## Sc-Zr-Ag compound Sc4ZrAg5 [P4/mmm, No. 123]
BEEF-vdW results
unit cell volume (Z = 1): 206.6 Å³
volume per atom: 20.66 Å³

## Ba2(O2)F2 [C2/m, No. 12]
DFT-r2SCAN results
unit cell volume: 216.2 Å³
number of atoms in the cell: 12

## Ba2CuO2Se [P4/mmm, No. 123]
OFR2 results
unit-cell volume (Z = 1): 117.2 Å³

## SiSn [P3m1]
SevenNet-0 (machine-learned potential) results
cell volume V: 163.0 Å³
number of atoms in the cell: 6

## ZrTiZn4 [Pmmm]
DFT-PBEsol results
conventional cell volume (6 atoms): 93.54 Å³
volume per atom: 15.59 Å³

## barium strontium nickel silicide (BaSrNi4Si2) [P-6m2, No. 187]
DFT-r2SCAN results
volume of the unit cell: 152.0 Å³
number of formula units Z: 1

## CdPoO3 [R3c, No. 161]
DFT-PBEsol results
cell volume (hexagonal axes, Z = 6): 439.5 Å³

## manganese tungsten oxide (Mn15WO32) [Fmmm, No. 69]
r2SCAN+U results
conventional cell volume: 1828 Å³
number of atoms in the cell: 192
volume per atom: 9.520 Å³

## barium cadmium arsenide (Ba2CdAs2) [Cmc2_1, No. 36]
OFR2 results
conventional cell volume (20 atoms): 633.2 Å³

## RuSi [C2/m]
GAM results
volume of the unit cell (8 atoms): 114.1 Å³
volume per atom: 14.26 Å³

## BaZrAs2O8 [C2/m, No. 12]
DFT-PBEsol results
volume of the conventional unit cell (24 atoms): 386.0 Å³
volume per atom: 16.08 Å³

## europium(II) hydride [Pnma, No. 62]
DFT-r2SCAN results
volume of the unit cell (12 atoms): 160.3 Å³
volume per atom: 13.36 Å³

## wurtzite aluminum phosphide [P6_3mc, No. 186]
DFT-r2SCAN results
unit-cell volume: 82.25 Å³
number of formula units Z: 2
volume per atom: 20.56 Å³

## Au2H2SeS [Cm, No. 8]
rVV10 results
cell volume (Z = 2): 238.8 Å³

## Ba-Sr-La compound BaSr2La [P4/mmm, No. 123]
PET-OMAD-S (machine-learned potential) results
remark: doubtful: it relaxed to a cell whose proportions differ from the given one's by over 8%
unit cell volume (Z = 1): 188.2 Å³

## rubidium potassium gallium chloride (Rb2KGaCl6) [P-3m1, No. 164]
r2SCAN+rVV10 results
volume of the unit cell (Z = 1): 320.1 Å³

## Ag2CdSnSSe3 [Cm, No. 8]
DFT (LDA) results
unit cell volume (Z = 2): 409.7 Å³

## Mg4PdIn8Sn3As16 [I-4m2]
DFT-r2SCAN results
unit cell volume (Z = 2): 1768 Å³

## sodium indium selenide (NaInSe2) [I-42d, No. 122]
DFT-PBEsol results
cell volume V (16 atoms): 478.8 Å³

## scandium gallium tungsten oxide (Sc3Ga3WO12) [R3, No. 146]
DFT-PBE results
unit cell volume (hexagonal axes, Z = 3): 635.7 Å³
volume per atom: 11.15 Å³

## ZrTiAsP [P-6m2, No. 187]
DFT-r2SCAN results
unit cell volume: 142.7 Å³
number of atoms in the cell: 8

## Ba2AgF7 [C2/m]
r2SCAN+rVV10 results
unit cell volume: 327.0 Å³
number of atoms in the cell: 20
volume per atom: 16.35 Å³

## yttrium oxide [R-3c, No. 167]
DFT-r2SCAN results
unit cell volume (hexagonal axes, Z = 6): 436.8 Å³

## barium strontium manganese oxide (Ba24Sr7MnO32) [R3m, No. 160]
DFT-r2SCAN results
cell volume V (hexagonal axes): 3919 Å³
number of formula units Z: 3